DFT results

Q: What does PBEsol give for neutral Pt on the W site (next to 4 Pt, 4 Ru and 4 W) in W3Ru3Pt2 (Pmmm) (32-atom cell)?
A: The density of states within about 0.4 eV of the Fermi level is 0.654 states/eV per atom.